Simulation summary

The silicon–silicon complex (Si(N)–Si(N)) in beta-Si3N4 was studied in DFT-HSE06, where its complex binding energy for (Si(N)–Si(N))²⁺ formed from Si(N)⁺ + Si(N)⁺ (isolated defects minus complex) equals -0.24 eV, its complex binding energy for (Si(N)–Si(N))⁰ formed from Si(N)⁻ + Si(N)⁺ (isolated defects minus complex) equals 3.83 eV and its complex binding energy for (Si(N)–Si(N))²⁻ formed from Si(N)⁻ + Si(N)⁻ (isolated defects minus complex) equals 0.36 eV.
B on C's site next to vanadium (V, which isn't a vacancy) on Si's site in 4H-SiC (space group P63mc) was studied in DFT-HSE06, where its complex binding energy for p-type limit, EF = Ev (isolated defects minus complex) equals 0.30 eV, its complex binding energy for EF = Ev + Eg/2 (isolated defects minus complex) equals 0.50 eV, its complex binding energy for n-type limit, EF = Ec (isolated defects minus complex) equals -0.91 eV and its complex binding energy for neutral defects (isolated defects minus complex) equals 1.47 eV.
Within DFT-HSE06, the tin–lutetium complex (Sn(Hf)–Lu(Hf)) in monoclinic HfO2 is found to have a complex binding energy for Fermi level at the host's own trapped hole's level (isolated defects minus complex) of 0.12 eV, a complex binding energy for EF = Ev + Eg/2 (isolated defects minus complex) of 0.06 eV, a complex binding energy for n-type limit, EF = Ec (isolated defects minus complex) of -0.35 eV and a complex binding energy for neutral defects (isolated defects minus complex) of 0.14 eV.
Within DFT-HSE06, the lithium–hafnium complex (Li(Ga)–Hf(Ga)) in beta-Ga2O3 (space group C2/m) is found to have a complex binding energy for (Hf(Ga)–Li(Ga))²⁺ formed from Hf(Ga)⁺ + Li(Ga)⁺ (isolated defects minus complex) of -0.17 eV, a complex binding energy for (Hf(Ga)–Li(Ga))⁺ formed from Hf(Ga)⁺ + Li(Ga)⁰ (isolated defects minus complex) of 0.22 eV, a complex binding energy for (Hf(Ga)–Li(Ga))⁰ formed from Hf(Ga)⁺ + Li(Ga)⁻ (isolated defects minus complex) of 0.71 eV and a complex binding energy for (Hf(Ga)–Li(Ga))⁻ formed from Hf(Ga)⁺ + Li(Ga)²⁻ (isolated defects minus complex) of 1.17 eV.
The hydrogen–aluminum complex (H(i)–Al(Zr)) in baddeleyite (ZrO2) was studied in PBE0 (remark: the host may rearrange around Al_Zr–H_i(+2); the host may rearrange around Al_Zr(+1)), where its complex binding energy for (Al(Zr)–H(i))²⁺ formed from Al(Zr)⁺ + H(i)⁺ (isolated defects minus complex) equals 0.09 eV.
The vacancy–nitrogen complex (V(Al)–N(O)) in θ-Al2O3 (space group C2/m) was studied in PBE0 (remark: N_O–v_Al(-4) may not be converged; N_O–v_Al can rearrange into a lower defect; v_Al(-3) may not be converged), where its complex binding energy for (N(O)–V(Al))⁴⁻ formed from N(O)⁻ + V(Al)³⁻ (isolated defects minus complex) equals -1.32 eV.
Within DFT-HSE06, C on Si's site next to interstitial Co in diamond cubic Si (space group Fd-3m) is found to have a complex binding energy for (C(Si)–Co(i))⁺ formed from C(Si)⁰ + Co(i)⁺ (isolated defects minus complex) of -0.22 eV and a complex binding energy for (C(Si)–Co(i))⁰ formed from C(Si)⁰ + Co(i)⁰ (isolated defects minus complex) of 0.34 eV.
The nitrogen–magnesium complex (N(O)–Mg(Si)) in alpha-quartz SiO2 (space group P3221) was studied in DFT-HSE06 (remark: Mg_Si–N_O(-3) may not be converged; Mg_Si–N_O can rearrange into a lower defect), where its complex binding energy for (Mg(Si)–N(O))³⁻ formed from Mg(Si)²⁻ + N(O)⁻ (isolated defects minus complex) equals -2.06 eV.
The fluorine–lithium complex (F(i)–Li(Zn)) in InGaZnO4 (space group P2/m) (modeled as an ordered alloy) was studied in PBE0 (remark: Li_Zn–F_i can rearrange into a lower defect; F_i can rearrange into a lower defect), where its complex binding energy for (Li(Zn)–F(i))⁻ formed from Li(Zn)⁻ + F(i)⁰ (isolated defects minus complex) equals 0.29 eV and its complex binding energy for (Li(Zn)–F(i))²⁻ formed from Li(Zn)⁻ + F(i)⁻ (isolated defects minus complex) equals -0.29 eV.